Within r2SCAN+rVV10, B2 F2 O3 Pb1 (P63cm) is found to have a total spin moment of 0.00 μB/formula unit. Cu1 Mn2 Pd5 (Cmmm) was studied in r²SCAN (remark: the magnetic order is undecided), where its total spin moment equals 0.00 μB/formula unit.